Calculated properties

* rhombohedral MoAlSc2O6 [R3]: r2SCAN+U shifted to the HSE06 gap long-wavelength refractive index 2.13, high-frequency dielectric constant 4.55, index of refraction at 589 nm 2.20, Δn(λ → ∞) 0.061, birefringence at 589 nm 0.070, V_d 22
* orthorhombic AgKCs2O2 [Pnnm]: r2SCAN+rVV10 shifted to the HSE06 gap long-wavelength refractive index 1.93, high-frequency dielectric constant 3.74, index of refraction at 589 nm 2.01, Δn(λ → ∞) 0.033, birefringence at 589 nm 0.042, V_d 16
* monoclinic Ga2Ca3As4 [C2/c]: r2SCAN shifted to the HSE06 gap long-wavelength refractive index 3.10, high-frequency dielectric constant 9.60, index of refraction at 589 nm 3.73, Δn(λ → ∞) 0.211, birefringence at 589 nm 0.266, photon energy hν at the 1 per micron onset of direct absorption 1.95 eV
* monoclinic Co2AgAc3O9 [Cc]: r2SCAN+U shifted to the HSE06 gap long-wavelength refractive index 2.87, high-frequency dielectric constant 8.22, index of refraction at 589 nm 4.10, Δn(λ → ∞) 0.087, birefringence at 589 nm 0.314, photon energy hν at the 1 per micron onset of direct absorption 1.66 eV